DFT results

Crystal, Symmetry, Method, Result
tetragonal IrLuSi3, "I4mm, no. 107", r2SCAN meta-GGA, unit-cell volume (Z = 2) 166.5 Å³; volume per atom 16.65 Å³
trigonal ScInCu2O4, "P-3m1, no. 164", DFT (PBE), conventional cell volume (8 atoms) 108.4 Å³